DFT results

formula  space group  functional  remark  result
Ga2BAs3O12  P6_3/m, hexagonal  DFT-r2SCAN  -  magnetic moment 0.00 μB/formula unit
Na2MnNb2O5  R3m, rhombohedral  r2SCAN+U  -  magnetic moment 0.00 μB/formula unit
Fe2CoNi  P4/mmm  DFT-PBE  -  net moment 7.63 μB/formula unit
NaHg2  P6/mmm, hexagonal  DFT-r2SCAN  -  total magnetic moment per formula unit 0.00 μB
disodium ditungstate (Na2W2O7)  I-4m2, tetragonal  r2SCAN+U  -  total magnetic moment 0.00 μB per formula unit
Ag2HgCl4  Cmmm, orthorhombic  r2SCAN+rVV10  -  net magnetic moment 0.00 μB per formula unit
tetraboron carbide (B4C)  Cm, monoclinic  r2SCAN+rVV10  -  magnetic moment 0.00 μB per formula unit
PSI2Br  Pnma, orthorhombic  r2SCAN+D4  -  net magnetic moment 0.00 μB per formula unit
Sc3WN5  Pnma, orthorhombic  DFT-r2SCAN  -  net magnetic moment 0.00 μB/formula unit
VCu3  Pm-3m, cubic  DFT-HSE06  another spin order may be lower  total magnetic moment 3.90 μB/formula unit
Ba2PtSiO6  P2_12_12_1, orthorhombic  DFT-r2SCAN  -  total spin moment 0.00 μB/formula unit
GdRhSb  Pnma, orthorhombic  DFT-r2SCAN  -  magnetic moment 0.00 μB per formula unit
TiV3O8  P1, triclinic  r2SCAN+U  -  total magnetic moment per formula unit 3.0 μB
Li2PbOsCl8  P-1, triclinic  r2SCAN+rVV10  -  total magnetic moment 0.00 μB per formula unit
MgInSi  Cmcm, orthorhombic  DFT-r2SCAN  -  magnetic moment per formula unit 0.00 μB
ZrTiSi  P-62m  DFT-r2SCAN  -  net moment per formula unit 0.00 μB
Ga16Al15Si2As31  Cm, monoclinic  r2SCANh  -  total magnetic moment per formula unit 0.00 Bohr magnetons
CaMn3O7  R-3, rhombohedral  DFT-r2SCAN  another spin order may be lower  total spin moment 9.00 μB per formula unit
MnFeO3  C2/m  DFT-r2SCAN  -  total magnetic moment per formula unit 0.00 Bohr magnetons
HgIn3Ge3SbO14  R-3m, rhombohedral  DFT-r2SCAN  -  net magnetic moment 0.00 μB per formula unit
SrCa(CO3)2  R-3, rhombohedral  DFT-r2SCAN  -  total spin moment 0.00 μB per formula unit
Tl2VF6  Fm-3m, cubic  sX-LDA  another spin order may be lower  total magnetic moment 1.00 μB per formula unit
molybdenum diarsenide (MoAs2)  C2/m, monoclinic  DFT-r2SCAN  -  total magnetic moment per formula unit 0.00 μB
manganese(IV) oxide (MnO2)  I4/m, tetragonal  HISS  not the ground state  total spin moment 3.0 μB/formula unit
K2Cr2MnO7  P21  DFT-r2SCAN  -  magnetic moment 0.00 μB per formula unit
ScTeI7  P-1  r2SCAN+rVV10  -  magnetic moment 0.00 μB/formula unit
Cu3InTe4  P-4m2, tetragonal  r2SCAN+rVV10  -  net moment per formula unit 0.00 μB
Be2GeTe4  I-4  r2SCAN+rVV10  -  total magnetic moment 0.00 μB per formula unit
CsCl-type neptunium monoarsenide  -  rVV10  -  magnetic moment 3.96 μB per formula unit
Ru2NbGe  Fm-3m, cubic  DFT-PBEsol  -  net magnetic moment 0.00 μB per formula unit
Ca2Fe2(CO3)5  P1, triclinic  DFT-r2SCAN  -  magnetic moment per formula unit 0.00 μB
germanium monotelluride (GeTe)  Cmcm, orthorhombic  DFT-r2SCAN  -  total magnetic moment 0.00 μB per formula unit